First-principles data

VNbO4 in Pmma, neutral V interstitial, 24-atom cell
functional: PBEsol
mean density of states in a window of roughly ±0.4 eV centred on E_F: 0.515 states/eV per atom
spin polarization near the Fermi level: 48.62 %
total spin moment m_s of the cell: 8.995 Bohr magnetons
maximum spin magnetic moment on a single atom: 2.263 Bohr magnetons

Mg3Sb2(0001) (P-3m1)/Bi4Te3(10-14) (R-3m)
functional: r²SCAN+rVV10
interface separation energy: 0.87 J/m2
shortest nearest-neighbor distance across the interface: 2.89 Å
interface dipole Δ: -1.20 eV

Ba7Ir6O19 in C2/m
functional: HSE06
calculated minimum direct energy gap: 1.11 eV

CsNaV2O6 in C2/c
functional: r²SCAN
V/N: 18.6 Å^3/atom